Ca₂MgIr₂In₃ [No. 8] by r²SCAN → width of the energy range where the principal components of Re ε differ in sign 0.00 eV, average interband ε₂ between 800 and 2500 nm 34
La₃Cu₄Zn₇ [No. 12] by r²SCAN → width of the energy range where the principal components of Re ε differ in sign 0.00 eV, average interband ε₂ between 800 and 2500 nm 52
Sr₃Pd₂Ga₃ [No. 63] by r²SCAN → width of the energy range where the principal components of Re ε differ in sign 0.00 eV, average interband ε₂ between 800 and 2500 nm 40
ErNi₄As₂ [No. 136] by r²SCAN → width of the energy range where the principal components of Re ε differ in sign 0.00 eV, average interband ε₂ between 800 and 2500 nm 41
Ca₂PdSi₃ [No. 191] by r²SCAN → width of the energy range where the principal components of Re ε differ in sign 0.00 eV, average interband ε₂ between 800 and 2500 nm 14
Sr₂Ca₂Zn [No. 139] by r²SCAN → width of the energy range where the principal components of Re ε differ in sign 0.00 eV, average interband ε₂ between 800 and 2500 nm 27
Ca₄RhCu₃ [No. 25] by r²SCAN → width of the energy range where the principal components of Re ε differ in sign 0.00 eV, average interband ε₂ between 800 and 2500 nm 29
La2Ag3Au [Pmm2] by r²SCAN → width of the energy range where the principal components of Re ε differ in sign 0.00 eV, average interband ε₂ between 800 and 2500 nm 39
Ca₆Au₅As [No. 71] by r²SCAN → width of the energy range where the principal components of Re ε differ in sign 0.00 eV, average interband ε₂ between 800 and 2500 nm 26
YRh6Zn5 [Immm] by r²SCAN → width of the energy range where the principal components of Re ε differ in sign 0.00 eV, average interband ε₂ between 800 and 2500 nm 28
Rh₂NiAl [No. 123] by r²SCAN → width of the energy range where the principal components of Re ε differ in sign 0.00 eV, average interband ε₂ between 800 and 2500 nm 55
Mg₅Pd₆Cu [No. 71] by r²SCAN → width of the energy range where the principal components of Re ε differ in sign 0.00 eV, average interband ε₂ between 800 and 2500 nm 21
Mg₃Cu₈In [No. 156] by r²SCAN → width of the energy range where the principal components of Re ε differ in sign 0.00 eV, average interband ε₂ between 800 and 2500 nm 57
Y₂Cu₂Ga [No. 15] by r²SCAN → width of the energy range where the principal components of Re ε differ in sign 0.00 eV, average interband ε₂ between 800 and 2500 nm 47
V₃CoNi₄ [No. 139] by r²SCAN → width of the energy range where the principal components of Re ε differ in sign 0.00 eV, average interband ε₂ between 800 and 2500 nm 54
Mg₈Ni₂Rh [No. 12] by r²SCAN → width of the energy range where the principal components of Re ε differ in sign 0.00 eV, average interband ε₂ between 800 and 2500 nm 40